[r²SCAN+rVV10] 67.5SnO2·32.5Ga2O3 glass (remark: a learned potential made the glass): material density = 6.07 g cm⁻³
[r²SCAN+U+rVV10] Ni2O4Si [Fd-3m]: D_calc = 5.36 g cm⁻³, energy above the lowest-energy combination of other phases = -17 meV atom⁻¹ [experimental value: density = 5.348 g/cm³ (γ (spinel), 296 K, X-ray diffraction)]
[r2SCAN] NaO7V3 [C2]: D_calc = 3.47 g cm⁻³, energy above the lowest-energy combination of other phases = 15 meV atom⁻¹, E_coh per atom = 5.74 eV per atom
[r2SCAN] MnRh4Ti3 [P4/mmm]: D_calc = 8.70 g cm⁻³
[r2SCAN] FeNiP [P-62m]: D_calc = 7.16 g cm⁻³, energy above the lowest-energy combination of other phases = 12 meV atom⁻¹, E_coh per atom = 4.66 eV per atom, DOS at EF = 0.42 per eV per atom
[a learned potential] amorphous Si94Mg6 oxide: mass density ρm = 2.216 g cm⁻³, total atomic number density = 66.626 atoms/nm³, cation coordination number (average) = 4.024
[HSE06] AuCuI4RbTl [C2]: D_calc = 5.143 g cm⁻³, average nearest-neighbor distance = 2.789 angstrom, lattice constant a = 12.18 angstrom, b-axis length = 9.076 angstrom, cell parameter along the c axis = 8.466 angstrom, β (conventional cell) = 133.1 deg
[r2SCAN] CaO12Sn3Ti4 [P-1]: D_calc = 4.48 g cm⁻³, E_coh per atom = 5.95 eV per atom
[r2SCAN] glassy Fe56Ni20Nb16Co8 (remark: a learned potential made the glass; some cells are partly ordered): material density = 8.24 g cm⁻³
[HSE06] zinc-blende GeSi, -1.2% uniaxial deformation along [001]: D_calc = 3.933 g cm⁻³, average nearest-neighbor distance = 2.399 angstrom, smallest first-neighbour distance of silicon = 2.399 angstrom, distance from Si to its farthest first-shell neighbor = 2.399 angstrom, mean ε_trans = 0.323 %
[r²SCAN+rVV10] 33.3In2O3·66.7ZnO glass (remark: a learned potential made the glass): material density = 6.39 g cm⁻³
[r²SCAN+rVV10] amorphous Hf71Zr22Al7 oxide (remark: a learned potential made the glass): material density = 8.295 g cm⁻³, Young's modulus (Y) = 145.036 GPa, avg. CN of cations = 6.355, average distance between bonded atoms = 2.100 angstrom, energy of formation ΔEf = -3.678 eV per atom
[r²SCAN+rVV10] 69Al2O3·31Sc2O3 glass (remark: a learned potential made the glass): material density = 3.363 g cm⁻³, Young's modulus (Y) = 154.008 GPa, avg. CN of cations = 5.004, average distance between bonded atoms = 1.917 angstrom, energy of formation ΔEf = -3.408 eV per atom
[r²SCAN+rVV10] amorphous Hf58Zr42 oxide (remark: a learned potential made the glass): material density = 7.750 g cm⁻³, Young's modulus (Y) = 143.754 GPa, avg. CN of cations = 6.505, average distance between bonded atoms = 2.119 angstrom, energy of formation ΔEf = -3.696 eV per atom
[SCAN] OSc3 [P-3m1]: D_calc = 3.31 g cm⁻³, DOS at EF = 0.42 per eV per atom
[r²SCAN+rVV10] In2Si3TeZr2 [P21/m]: D_calc = 6.00 g cm⁻³, E_coh per atom = 4.85 eV per atom, DOS at EF = 0.26 per eV per atom
[r2SCAN] B3C4Tm4 [P-1]: D_calc = 8.84 g cm⁻³
[r2SCAN] BaCl2O8 [Fddd]: D_calc = 3.64 g cm⁻³, energy above the lowest-energy combination of other phases = 81 meV atom⁻¹, E_coh per atom = 3.23 eV per atom [experimental value: BaCl2O8 (hexagonal): density = 3.681 g/cm³ (298 K)]
[r2SCAN] C41Si39 [P-4]: D_calc = 3.23 g cm⁻³, energy above the lowest-energy combination of other phases = 40 meV atom⁻¹, E_coh per atom = 6.43 eV per atom
[r2SCAN] Li3Fe6Ge4 [Immm]: D_calc = 6.03 g cm⁻³, E_coh per atom = 3.73 eV per atom, DOS at EF = 0.572 per eV per atom
[r2SCAN] Cu5Sb2 [R-3m]: D_calc = 7.43 g cm⁻³, energy above the lowest-energy combination of other phases = 71 meV atom⁻¹, E_coh per atom = 3.44 eV per atom, DOS at EF = 0.43 per eV per atom
[r²SCAN+rVV10] 56ZrO2·44HfO2 glass (remark: a learned potential made the glass): material density = 7.28 g cm⁻³
[r2SCAN] Co28Ni [I-43m]: D_calc = 9.01 g cm⁻³, E_coh per atom = 4.68 eV per atom, DOS at EF = 0.77 per eV per atom
[r2SCAN] gamma′-Fe4N [Pm-3m]: D_calc = 7.24 g cm⁻³ [experimental value: density = 7.21 g/cm³ (roaldite, γ')]